## trigonal Nb2FeCa3O9 (P-3m1)
AM05 results
remark: another spin order may be lower
magnetic moment: 4.00 μB/formula unit

## Pt12Si5 (P4/n)
DFT (r2SCAN) results
net moment: 0.00 μB/formula unit

## Ti3MoC4 (Pm-3m)
DFT (r2SCAN) results
total magnetic moment: 0.00 μB per formula unit

## monoclinic VLiOF3 (P2_1)
r²SCAN+U results
remark: the magnetic order is undecided
magnetic moment: 1.00 μB/formula unit